First-principles data

r²SCAN+U run on Cs2PuBr2Cl4 (space group I4/mmm) finished: minimum Pu–Cl interatomic distance = 2.60 angstrom, minimum Pu–Br interatomic distance = 2.77 angstrom, minimum Cs–Cl interatomic distance = 3.84 angstrom
r²SCAN+rVV10 run on Ni2Te3Se (space group C2/m) finished: wavelength of the dip in R(λ) = 390 nm, minimum reflectance of the dip = 46 %
DFT (r2SCAN) run on MnRaS2 (space group Cmcm) finished: MFA critical temperature Tc = 577 K, Weiss temperature θW = -592 K, energy width of the spin-wave spectrum = 63 meV, maximum magnon propagation speed = 27 km s⁻¹, minimum magnon velocity v_min = 2.2 km s⁻¹
r²SCAN+SOC run on bromine monochloride (BrCl) (space group Cmcm) finished: intrinsic σ/τ along the a axis at 900 K = 2.5e-05 ×10¹⁸ per Ω m s, conductivity-to-relaxation-time ratio (undoped, b direction, 900 K) = 5.4e-05 ×10¹⁸ per Ω m s, intrinsic c-axis conductivity normalised by the relaxation time τ at 900 K = 0.00017 ×10¹⁸ per Ω m s
r²SCAN+rVV10 run on FeRh (110) (Pm-3m)/Si3N4 (11-20) (P6_3/m) interface (remark: this method failed a lab check: work of separation) finished: ideal work of separation = 3.17 J m⁻²
DFT (r2SCAN) run on ScMnTlSe3 (space group Cmcm) finished: critical temperature for antiferromagnetic order = 153 K, MFA critical temperature Tc = 332 K, Weiss temperature θW = -436 K, energy width of the spin-wave spectrum = 41 meV, maximum magnon propagation speed = 24 km s⁻¹
DFT (r2SCAN) run on RhPt4 (space group I4/m) finished: abs. cross section per particle volume (small sphere in water, 400–700 nm) = 9.9 μm²/μm³, abs. cross section per particle volume (small sphere in water, 700–1350 nm) = 2.0 μm²/μm³
r²SCAN+U+rVV10 run on WTlH2Cl8 (space group P-1) finished: principal EFG component Vzz at the Tl site = 1.37 ×10²¹ V/m², Tl quadrupolar asymmetry parameter ηQ = 0.85, principal EFG component Vzz at the W site = 20.0 ×10²¹ V/m², W quadrupolar asymmetry parameter ηQ = 0.32, principal EFG component Vzz at the H site = 2.06 ×10²¹ V/m², H quadrupolar asymmetry parameter ηQ = 0.02
r²SCAN+rVV10 run on Ag2HgGeSe2S2 (space group Fmm2) finished: valence-band separation Ev1 − Ev2 = 0.00 eV
DFT (r2SCAN) run on CoBaTe3 (space group Pnma) finished: crystallographic density Dx = 6.50 g/cm3, atomization energy per atom = 3.50 eV per atom, DOS(EF) = 0.452 per eV per atom
DFT (r2SCAN) run on Ag6BaSi2 (space group P4/mmm) finished: average Bader charge of Ba = 1.27 e, average Bader charge of Ag = -0.12 e, average Bader charge of Si = -0.28 e
hybrid DFT (HSE06) run on HgCdCuAs2O8 (space group P1) finished: highest Γ-point phonon frequency of the simulation cell = 871.2 cm⁻¹, largest atomic spin magnetic moment = 0.764 μB